Computed values

Within r²SCAN, CuNiH3 [Pm-3m] is found to have a unit cell volume (Z = 1) of 32.56 Å³ and a volume per atom of 6.512 Å³.
SeTe3W2 [P3m1] was studied in LDA, where its unit cell volume equals 136.4 Å³, its number of formula units Z equals 1 and its volume per atom equals 22.73 Å³.